Computed values

Crystal	Symmetry	Case	Theory	Remark	Result
CoNi2	No. 139	-	SevenNet-0 (machine-learned potential)	-	minimum optical phonon frequency ω_min at the Γ point (imaginary modes negative) 163.4 cm⁻¹
Y2RhPtIn4	No. 38	-	r²SCAN	-	N(EF) including spin-orbit coupling 0.52 per eV per atom
Ca6Pd2In	Immm	-	r²SCAN	-	bulk resistivity times mean free path along the axis where the product is largest 45.5 ×10⁻¹⁶ Ω m²; charge-current spin polarization Pj -15 %
LaAgZnGa2	No. 119	-	r²SCAN	-	orbital-resolved DOS at EF for La 5d (eV⁻¹ per La atom) 0.68; orbital-resolved DOS at EF for La 4f (eV⁻¹ per La atom) 0.080; orbital-resolved DOS at EF for Ag 4d (eV⁻¹ per Ag atom) 0.059; orbital-resolved DOS at EF for Zn 3d (eV⁻¹ per Zn atom) 0.011; orbital-resolved DOS at EF for Ga 4s (eV⁻¹ per Ga atom) 0.037; orbital-resolved DOS at EF for Ga 4p (eV⁻¹ per Ga atom) 0.34
Na2Ni3Ge5(011)	No. 72	without spin polarization	r²SCAN+rVV10	-	work function Φ 4.00 eV
HfZrV2O8	No. 89	-	r²SCAN	-	largest on-site spin moment 0.977 μ_B
InAsO3	Pnma	-	DD-r²SCANH with spin-orbit coupling	-	theoretical E_gap 4.11 eV
NbIrCoAl	F-43m	-	GGA-PBEsol	-	minimum optical phonon frequency ω_min at the Γ point (imaginary modes negative) 164.5 cm⁻¹
CoPdNi4	No. 8	Li at the Ni position (Li_Ni) (site 1 of 4), 1/24 substitution	r²SCAN	-	unit-cell parameter a 10.95 Å; b 2.550 Å; c 5.040 Å; average distance from the impurity site to the 12 nearest atoms 2.555 Å; change in cell volume per atom 0.212 %
Y3Au4Al7	C2/m	-	r²SCAN	-	CIELAB lightness 80; color coordinate a* 0.00; b* value 5; CIELAB chroma C* 5
Sc5As4Se	No. 71	-	SevenNet-l3i5 (machine-learned potential)	without LO-TO splitting	highest phonon wavenumber at q = 0 (without LO–TO splitting) 222 cm⁻¹
In7Te10	No. 155	p-type carriers	r²SCAN+SOC	The undoped crystal's own electrons and holes change the coefficient by 10 μV/K or more up to 10¹⁸ per cm³ at 900 K, and the second set's often at heavier doping and lower temperature too. Those values hang on the gap, and on giving electrons and holes the same relaxation time. r2SCAN usually makes a gap too narrow. In the DFT code and without spin-orbit coupling, HSE06 gives these bands a gap of 1.72 eV	absolute Seebeck coefficient S(T = 900 K) at doping level N = 1e+18 cm⁻³ 604 μV/K; absolute Seebeck coefficient S(T = 900 K) at doping level N = 1e+19 cm⁻³ 472 μV/K; absolute Seebeck coefficient S(T = 900 K) at doping level N = 1e+20 cm⁻³ 273 μV/K; absolute Seebeck coefficient S(T = 900 K) at doping level N = 1e+21 cm⁻³ 66 μV/K
CaV4O4(PO4)4	No. 2	-	r²SCAN+U	-	24 component of the elastic stiffness tensor in Voigt notation 6.4 GPa; 25 component of the elastic stiffness tensor in Voigt notation -3.1 GPa; 26 component of the elastic stiffness tensor in Voigt notation -10.5 GPa; 34 component of the elastic stiffness tensor in Voigt notation 2.6 GPa; 35 component of the elastic stiffness tensor in Voigt notation -15.6 GPa; 36 component of the elastic stiffness tensor in Voigt notation -10.1 GPa
Cu2MnSiTe4	I-42m	-	r²SCAN+rVV10	-	compression modulus 56 GPa
ZrVMo	P3m1	-	GGA-PBEsol	-	θD from the mean sound velocity 277.7 K
tetragonal K2SnCl6	-	n-type conduction	r²SCAN+SOC	-	max. power factor/τ (T = 300 K) 3.1 ×10¹⁰ W/(m K² s); max. power factor/τ (T = 600 K) 8.3 ×10¹⁰ W/(m K² s); max. power factor/τ (T = 900 K) 14 ×10¹⁰ W/(m K² s)
MnHAsO4·H2O	No. 4	-	r²SCAN+U+rVV10	-	total magnetic moment per atom 0.00 Bohr magnetons per atom
Cs2TlTiCl6	No. 2	-	HSE	-	theoretical E_gap 2.67 eV
Ti8C4ON3	R-3m	-	r²SCAN	-	average volume per atom 9.8 Å^3/atom
CdCl2	No. 166	n-type conduction	r²SCAN+SOC	-	max. power factor/τ (T = 300 K) 2.5 ×10¹⁰ W/(m K² s); max. power factor/τ (T = 600 K) 7.0 ×10¹⁰ W/(m K² s); max. power factor/τ (T = 900 K) 12 ×10¹⁰ W/(m K² s)
PbMnOsO6	No. 163	-	r²SCAN+U	-	average volume per atom 13.1 Å^3/atom
Cs3InAs2	No. 72	-	r²SCAN+rVV10	-	energy above hull (E_hull) 3 meV per atom; cohesive energy Ec 2.48 eV atom⁻¹; ρ 4.66 g/cm3
KNdP4O12	No. 4	-	r²SCAN	signs depend on the cell's orientation	piezo constant e34 0.09 C m⁻²; piezo constant e36 0.05 C m⁻²
In2SiF6	No. 225	-	r²SCAN	-	energy spacing of the two uppermost valence bands 0.00 eV
Ba3Ga2Al4	C2/m	-	r²SCAN	-	ratio of absorption cross-section to particle volume for a small sphere suspended in water at wavelengths of 400 to 700 nm 15 μm²/μm³; ratio of absorption cross-section to particle volume for a small sphere suspended in water at wavelengths of 700 to 1350 nm 6.8 μm²/μm³
HfZrO4	-	B interstitial migration, ordered ferroelectric, q=+3	r²SCAN	this method missed its lab check	diffusion barrier along [1 0 0] 0.84 eV
ThNF	No. 166	at a temperature of 600 K	r²SCAN	-	lattice thermal conductivity 4.1 W m-1 K-1; κ_lat without phonon-isotope scattering 4.1 W m-1 K-1; polycrystalline lattice thermal conductivity (100 nm grain size) 3.1 W m-1 K-1; phonon thermal diffusivity 1.6 mm²/s; heat capacity at constant volume (Cv) 2.51 MJ/(m³ K); specific-heat-weighted anharmonic phonon linewidth in percent of frequency 3.7
NaMgBN2	No. 119	-	OFR2	-	theoretical direct band gap 2.761 eV
SmPdSi	No. 62	-	r²SCAN	-	ratio of absorption cross-section to particle volume for a small sphere suspended in water at wavelengths of 400 to 700 nm 19 μm²/μm³; ratio of absorption cross-section to particle volume for a small sphere suspended in water at wavelengths of 700 to 1350 nm 7.4 μm²/μm³
Ti2Co3RhIn2	No. 224	-	GGA-PBEsol	-	shear modulus 70 GPa; Young's modulus E 185 GPa
RhPd3Pt4	Immm	-	r²SCAN	-	average volume per atom 15.1 Å^3/atom
CaY2Cu	No. 123	-	vdW-DF2	-	formation energy from the elements -0.09 eV atom⁻¹